DFT results

formula, space group, case, method, remark, result, measured
Cs2AgYCl6, Fm-3m, -, PBEsol, -, single-crystal elastic constant C11 44.99 GPa; single-crystal elastic constant C12 19.80 GPa, -
Gd2O2Te (gadolinium oxytelluride), "P-3m1, trigonal", -, r2SCAN, -, largest atom-resolved magnetic moment 6.86 μB; saturation magnetic polarisation Js 0.00 T; FM stabilisation energy against the most favourable competing order -5 meV per magnetic atom, -
Hf2TiNbN4, "I-4m2, tetragonal", -, PET-MAD-S 1.6 (machine-learned potential), -, mean atomic volume 11.0 A^3/atom, -
Cs4Mn3V4O15, R3, -, r²SCAN+U, -, net magnetization 0.00 μB/atom, -
post-perovskite Fe2O3, Cmcm, -, r²SCAN+U, -, ρ 5.55 g/cm3; E_hull (compound itself excluded from the hull) 176 meV atom⁻¹, "Fe2O3 (hematite, R-3c): density 5.12 g/cm³"
ThPaPt4, "I4mm, tetragonal", -, r2SCAN, -, mean atomic volume 20.4 A^3/atom, -
CdCSe3, "R-3c, rhombohedral", -, PBE, without LO-TO splitting, highest Γ-point phonon frequency 748 1/cm, -
Sr(PF6)Cl, "P4/nmm, tetragonal", -, r2SCAN, -, ΔHf -3.10 eV/atom, -
TiNiSb, F-43m, -, PBE, -, elastic shear modulus 58 GPa; tensile modulus 150 GPa, -
La3CuGeS7, "P6_3, hexagonal", (10-10)-oriented surface, r2SCAN, -, surface ionisation energy 5.65 eV, -
LiMgVO4, "I-4, tetragonal", -, r²SCAN+D3, -, ρ 2.73 g/cm3; E_hull (compound itself excluded from the hull) 117 meV atom⁻¹, -
MnTcO3, "R3c, rhombohedral", -, r2SCAN, -, largest atom-resolved magnetic moment 4.00 μB; saturation magnetic polarisation Js 0.00 T; FM stabilisation energy against the most favourable competing order -202 meV per magnetic atom, -
CsKPdH2, "Pnma, orthorhombic", -, r2SCAN, -, ΔHf -0.31 eV/atom, -
Ca3Mg2Au2Te2, R-3m, -, r²SCAN+rVV10, -, ΔHf -1.09 eV/atom, -
LiLaAl, "Imma, orthorhombic", -, r2SCAN, -, ρ 4.07 g/cm3; E_hull (compound itself excluded from the hull) 50 meV atom⁻¹; cohesive energy 3.29 eV/atom; D(EF) 0.59 per eV per atom, -
Gd6S11, "C2, monoclinic", -, PBE, -, mean atomic volume 21.8 A^3/atom, -